DFT results

Formula & Space group & Method & Result \\
\hline
AuHfSc & P4mm & DFT (r2SCAN) & energy above hull 78 meV/atom; cohesive energy 5.11 eV/atom; states at Fermi level 0.70 per eV per atom; unenhanced Sommerfeld coefficient 4.98 mJ/(mol K²); density 11.3 g/cm³; formation energy with spin-orbit coupling -0.532 eV/atom \\
Pd4Ca3Ba2 & P2_1/c & DFT (r2SCAN) & energy above hull 0.0 meV/atom; cohesive energy 3.58 eV/atom; states at Fermi level 0.40 per eV per atom; unenhanced Sommerfeld coefficient 8.46 mJ/(mol K²); density 5.53 g/cm³ \\
In5Au2Mg4 & P2/m & DFT (r2SCAN) & energy above hull 17 meV/atom; cohesive energy 2.62 eV/atom; states at Fermi level 0.31 per eV per atom; unenhanced Sommerfeld coefficient 8.0 mJ/(mol K²); density 7.40 g/cm³; formation energy with spin-orbit coupling -0.297 eV/atom \\
Al3Au8La3 & C2/m & DFT (r2SCAN) & energy above hull 21 meV/atom; cohesive energy 4.36 eV/atom; states at Fermi level 0.48 per eV per atom; unenhanced Sommerfeld coefficient 15.8 mJ/(mol K²); density 11.6 g/cm³; formation energy with spin-orbit coupling -0.813 eV/atom \\